Calculated properties

zirconium monoboride in R-3m by DFT-r2SCAN -> unit-cell volume (hexagonal axes) 166.9 Å³, number of atoms in the cell 12